Simulation summary

r2SCAN+rVV10 gives a-Se-Sb-Ge (24 at.% Sb and 10 at.% Ge, balance Se) (remark: a learned potential made the glass) a material density of 4.83 g/cm^3.
a learned potential predicts that amorphous silicon tantalum oxide (Si0.65Ta0.35O2.175) has a mass density ρ_m of 3.847 g/cm^3, a number density (ρ_N) of 63.225 atoms/nm³ and an average coordination number of the cations of 4.411.
r2SCAN+D4 predicts that rhombohedral Bi2Sc3N2 (space group R-3m) has a D_calc of 7.42 g/cm^3, an energy relative to competing phases of 89 meV/atom and a density of states at the Fermi energy of 0.20 per eV per atom.
r2SCAN+rVV10 gives a-Hf23.2Al9.9Sr9.9O28.5N28.5 (remark: a learned potential made the glass) a material density of 7.13 g/cm^3.
r2SCAN+rVV10 predicts that tetragonal TlReTi2 (space group P4/nmm) has a D_calc of 11.11 g/cm^3, a cohesive energy E_c of 5.20 eV atom⁻¹ and a density of states at the Fermi energy of 0.91 per eV per atom.
r2SCAN gives Fe-B-P amorphous alloy (10 at.% B and 8 at.% P, balance Fe) (remark: a learned potential made the glass) a material density of 7.266 g/cm^3, a mean coordination number of 12.195, an avg. bond length of 2.520 Å and a formation energy of -0.009 eV atom⁻¹.
r2SCAN gives orthorhombic GaRa3N3 (space group Cmce) a D_calc of 8.55 g/cm^3, an energy relative to competing phases of 141 meV/atom and a cohesive energy E_c of 3.47 eV atom⁻¹.
r2SCAN gives tetragonal InHf2Mg (space group P4/mmm) a D_calc of 9.704 g/cm^3, a mean nearest-neighbour distance of 3.081 Å, a unit cell dimension a of 4.358 Å, a unit cell dimension c of 4.471 Å and an average distance between Hf and its 12 nearest neighbours of 3.108 Å.
r2SCAN+rVV10 gives LaBiSnS5 (space group P2/m) a D_calc of 5.70 g/cm^3, an energy relative to competing phases of 32 meV/atom and a cohesive energy E_c of 4.32 eV atom⁻¹.
r2SCAN predicts that tetragonal AgCa2F6 (space group P42/mnm) has a D_calc of 3.62 g/cm^3.
r2SCAN+rVV10 gives NiCuBi (space group Fm-3m) a D_calc of 10.97 g/cm^3, a cohesive energy E_c of 3.79 eV atom⁻¹ and a density of states at the Fermi energy of 0.562 per eV per atom.
r2SCAN predicts that CuMgGe3N5 (space group Cmcm) has a D_calc of 4.95 g/cm^3, an energy relative to competing phases of 277 meV/atom and a cohesive energy E_c of 4.21 eV atom⁻¹.
r2SCAN gives rhombohedral InTlP2 (space group R3m) a D_calc of 5.94 g/cm^3, an energy relative to competing phases of 103 meV/atom and a cohesive energy E_c of 2.93 eV atom⁻¹.
r2SCAN gives Sc2B2O (space group R-3m) a D_calc of 4.07 g/cm^3, an energy relative to competing phases of -46 meV/atom, a cohesive energy E_c of 6.53 eV atom⁻¹ and a density of states at the Fermi energy of 0.25 per eV per atom.
r2SCAN predicts that Co-B-Cr amorphous alloy (23 at.% B and 22 at.% Cr, balance Co) (remark: a learned potential made the glass) has a material density of 7.699 g/cm^3, a mean coordination number of 12.12, an avg. bond length of 2.426 Å and a formation energy of 0.089 eV atom⁻¹.
As measured, Mo5SiB2 (I4/mcm) has a density of 8.8 g/cm³ (T2, tetragonal D8). r2SCAN gives Mo5SiB2 (space group I4/mcm) a D_calc of 8.74 g/cm^3, an energy relative to competing phases of 3 meV/atom, a cohesive energy E_c of 6.07 eV atom⁻¹ and a density of states at the Fermi energy of 0.57 per eV per atom.
Experiment gives HfSi2 (Cmcm) a density of 7.98 g/cm³ (theoretical density). PBEsol gives C49 HfSi2 (space group Cmcm) a D_calc of 8.19 g/cm^3, an energy relative to competing phases of -63 meV/atom and a density of states at the Fermi energy of 0.21 per eV per atom.
r2SCAN predicts that KCa2Si3O8(OH) (space group P-1) has a D_calc of 2.89 g/cm^3, an energy relative to competing phases of 4 meV/atom and a cohesive energy E_c of 5.85 eV atom⁻¹.
HSE06 gives rhombohedral NaIBr2 (space group R-3m) a D_calc of 3.330 g/cm^3, a mean nearest-neighbour distance of 2.787 Å, a unit cell dimension a of 4.657 Å, a unit cell dimension c of 24.66 Å and an average Na-site bond length (6 nearest neighbors) of 3.034 Å.
r2SCAN+rVV10 gives monoclinic Mg3MnB8F32 (space group C2/m) a D_calc of 2.79 g/cm^3 and a cohesive energy E_c of 5.24 eV atom⁻¹.
r2SCAN+rVV10 predicts that orthorhombic TiBaSe3 (space group Pnma) has a D_calc of 5.49 g/cm^3, an energy relative to competing phases of 24 meV/atom and a cohesive energy E_c of 4.78 eV atom⁻¹.
r2SCAN predicts that ZrNbAl (space group Pmmm) has a D_calc of 6.22 g/cm^3, an energy relative to competing phases of 11 meV/atom, a cohesive energy E_c of 5.61 eV atom⁻¹ and a density of states at the Fermi energy of 0.66 per eV per atom.
r2SCAN+rVV10 gives amorphous Si69Al17Ca14 oxide (remark: a learned potential made the glass) a material density of 2.49 g/cm^3.
r2SCAN+rVV10 predicts that tetragonal BeCu2SiTe4 (space group I-42m) has a D_calc of 5.65 g/cm^3, an energy relative to competing phases of 33 meV/atom and a cohesive energy E_c of 3.54 eV atom⁻¹.